DFT results

DFT (r2SCAN) run on Ru4Ta3Mg (space group No. 47) finished: E_hull = 36 meV/atom, crystal binding energy relative to isolated atoms = 6.79 eV atom⁻¹, DOS at E_F = 0.37 per eV per atom, bare linear specific-heat coefficient γ_b = 6.96 mJ/(mol K²), density ρ = 13.07 g/cm³, formation energy with SOC = -0.456 eV atom⁻¹
DFT (r2SCAN) run on Pd5Te2 (space group No. 15) finished: E_hull = 72 meV/atom, crystal binding energy relative to isolated atoms = 3.81 eV atom⁻¹, DOS at E_F = 0.54 per eV per atom, bare linear specific-heat coefficient γ_b = 8.82 mJ/(mol K²), density ρ = 10.35 g/cm³, formation energy with SOC = -0.221 eV atom⁻¹
DFT (r2SCAN) run on Ru3TaY2 (space group No. 65) finished: E_hull = 0.0 meV/atom, crystal binding energy relative to isolated atoms = 6.26 eV atom⁻¹, DOS at E_F = 0.28 per eV per atom, bare linear specific-heat coefficient γ_b = 3.96 mJ/(mol K²), density ρ = 10.09 g/cm³, formation energy with SOC = -0.417 eV atom⁻¹
DFT (r2SCAN) run on BiSn4Ba (space group No. 71) finished: E_hull = 75 meV/atom, crystal binding energy relative to isolated atoms = 3.19 eV atom⁻¹, DOS at E_F = 0.52 per eV per atom, bare linear specific-heat coefficient γ_b = 7.38 mJ/(mol K²), density ρ = 7.12 g/cm³, formation energy with SOC = -0.302 eV atom⁻¹
r2SCAN+rVV10 run on CuAu-type BiNa finished: E_hull = 0.0 meV/atom, crystal binding energy relative to isolated atoms = 2.23 eV atom⁻¹, DOS at E_F = 0.32 per eV per atom, bare linear specific-heat coefficient γ_b = 1.52 mJ/(mol K²), density ρ = 6.95 g/cm³, formation energy with SOC = -0.392 eV atom⁻¹ [expt.: density = 6.65 g/cm³ (X-ray), formation enthalpy = -15.6 kcal/mol (298 K)]
r2SCAN+rVV10 run on Bi3Ba2Sb2 (space group No. 12) finished: E_hull = 104 meV/atom, crystal binding energy relative to isolated atoms = 3.16 eV atom⁻¹, DOS at E_F = 0.40 per eV per atom, bare linear specific-heat coefficient γ_b = 6.65 mJ/(mol K²), density ρ = 7.53 g/cm³, formation energy with SOC = -0.640 eV atom⁻¹
DFT (r2SCAN) run on Au4CaSb2 (space group No. 62) finished: E_hull = 76 meV/atom, crystal binding energy relative to isolated atoms = 3.32 eV atom⁻¹, DOS at E_F = 0.37 per eV per atom, bare linear specific-heat coefficient γ_b = 6.16 mJ/(mol K²), density ρ = 11.34 g/cm³, formation energy with SOC = -0.330 eV atom⁻¹
DFT (r2SCAN) run on PtScB4 (space group No. 55) finished: E_hull = 95 meV/atom, crystal binding energy relative to isolated atoms = 6.22 eV atom⁻¹, DOS at E_F = 0.28 per eV per atom, bare linear specific-heat coefficient γ_b = 3.96 mJ/(mol K²), density ρ = 7.93 g/cm³, formation energy with SOC = -0.477 eV atom⁻¹
DFT (r2SCAN) run on Fe3Yb2Si5 (space group No. 128) finished: E_hull = 0.0 meV/atom, crystal binding energy relative to isolated atoms = 4.62 eV atom⁻¹, DOS at E_F = 0.57 per eV per atom, bare linear specific-heat coefficient γ_b = 13.4 mJ/(mol K²), density ρ = 7.55 g/cm³, formation energy with SOC = -0.500 eV atom⁻¹
DFT (r2SCAN) run on Al5Co6V (space group No. 65) finished: E_hull = 13 meV/atom, crystal binding energy relative to isolated atoms = 4.74 eV atom⁻¹, DOS at E_F = 0.35 per eV per atom, bare linear specific-heat coefficient γ_b = 9.8 mJ/(mol K²), density ρ = 6.48 g/cm³
DFT (r2SCAN) run on La6Mg23Ru (space group Fm-3m) finished: E_hull = 0.0 meV/atom, crystal binding energy relative to isolated atoms = 2.45 eV atom⁻¹, DOS at E_F = 0.66 per eV per atom, bare linear specific-heat coefficient γ_b = 46.5 mJ/(mol K²), density ρ = 3.16 g/cm³
DFT (r2SCAN) run on PdNiY2 (space group No. 11) finished: E_hull = 21 meV/atom, crystal binding energy relative to isolated atoms = 4.88 eV atom⁻¹, DOS at E_F = 0.71 per eV per atom, bare linear specific-heat coefficient γ_b = 6.68 mJ/(mol K²), density ρ = 6.71 g/cm³
DFT (r2SCAN) run on AuNiCa3 (space group No. 12) finished: E_hull = 61 meV/atom, crystal binding energy relative to isolated atoms = 3.24 eV atom⁻¹, DOS at E_F = 0.66 per eV per atom, bare linear specific-heat coefficient γ_b = 7.80 mJ/(mol K²), density ρ = 4.73 g/cm³, formation energy with SOC = -0.382 eV atom⁻¹
DFT (r2SCAN) run on Au3Ag2La2 (space group No. 63) finished: E_hull = 28 meV/atom, crystal binding energy relative to isolated atoms = 4.03 eV atom⁻¹, DOS at E_F = 0.54 per eV per atom, bare linear specific-heat coefficient γ_b = 8.96 mJ/(mol K²), density ρ = 10.81 g/cm³, formation energy with SOC = -0.636 eV atom⁻¹
DFT (r2SCAN) run on U2PaLi3Se6 (space group No. 12) finished: E_hull = 25 meV/atom, crystal binding energy relative to isolated atoms = 4.65 eV atom⁻¹, DOS at E_F = 0.41 per eV per atom, bare linear specific-heat coefficient γ_b = 11.6 mJ/(mol K²), density ρ = 6.96 g/cm³, formation energy with SOC = -1.539 eV atom⁻¹
DFT (r2SCAN) run on FeMn2Sr8N8 (space group No. 12) finished: E_hull = 0.0 meV/atom, crystal binding energy relative to isolated atoms = 4.21 eV atom⁻¹, DOS at E_F = 0.21 per eV per atom, bare linear specific-heat coefficient γ_b = 9.5 mJ/(mol K²), density ρ = 4.52 g/cm³
DFT (r2SCAN) run on Al2Pt4HfSc (space group No. 187) finished: E_hull = 10 meV/atom, crystal binding energy relative to isolated atoms = 6.27 eV atom⁻¹, DOS at E_F = 0.55 per eV per atom, bare linear specific-heat coefficient γ_b = 10.32 mJ/(mol K²), density ρ = 12.95 g/cm³, formation energy with SOC = -1.223 eV atom⁻¹
r2SCAN+rVV10 run on NaTiVTe4 (space group P1) finished: E_hull = 25 meV/atom, crystal binding energy relative to isolated atoms = 3.77 eV atom⁻¹, DOS at E_F = 0.33 per eV per atom, bare linear specific-heat coefficient γ_b = 5.46 mJ/(mol K²), density ρ = 5.26 g/cm³, formation energy with SOC = -0.770 eV atom⁻¹
DFT (r2SCAN) run on ordered Zr0.5Ti1.5InN (space group No. 156) finished: E_hull = 20 meV/atom, crystal binding energy relative to isolated atoms = 5.46 eV atom⁻¹, DOS at E_F = 0.45 per eV per atom, bare linear specific-heat coefficient γ_b = 4.20 mJ/(mol K²), density ρ = 6.76 g/cm³
r2SCAN+rVV10 run on ScPu2Cl6 (space group C2/m) finished: E_hull = 100 meV/atom, crystal binding energy relative to isolated atoms = 4.40 eV atom⁻¹, DOS at E_F = 0.53 per eV per atom, bare linear specific-heat coefficient γ_b = 11.25 mJ/(mol K²), density ρ = 5.30 g/cm³, formation energy with SOC = -2.191 eV atom⁻¹
DFT (r2SCAN) run on Ir2La3Ca2 (space group No. 12) finished: E_hull = 28 meV/atom, crystal binding energy relative to isolated atoms = 4.83 eV atom⁻¹, DOS at E_F = 0.74 per eV per atom, bare linear specific-heat coefficient γ_b = 12.18 mJ/(mol K²), density ρ = 6.86 g/cm³, formation energy with SOC = -0.495 eV atom⁻¹
DFT (r2SCAN) run on Zn2RuSi (space group No. 194) finished: E_hull = 89 meV/atom, crystal binding energy relative to isolated atoms = 3.74 eV atom⁻¹, DOS at E_F = 0.37 per eV per atom, bare linear specific-heat coefficient γ_b = 3.44 mJ/(mol K²), density ρ = 7.39 g/cm³
DFT (r2SCAN) run on Ca4Zn3Ga (space group R-3m) finished: E_hull = 39 meV/atom, crystal binding energy relative to isolated atoms = 2.25 eV atom⁻¹, DOS at E_F = 0.65 per eV per atom, bare linear specific-heat coefficient γ_b = 12.24 mJ/(mol K²), density ρ = 3.63 g/cm³
DFT (r2SCAN) run on Sc4RuInGa2 (space group R-3m) finished: E_hull = 57 meV/atom, crystal binding energy relative to isolated atoms = 4.42 eV atom⁻¹, DOS at E_F = 0.40 per eV per atom, bare linear specific-heat coefficient γ_b = 7.52 mJ/(mol K²), density ρ = 5.88 g/cm³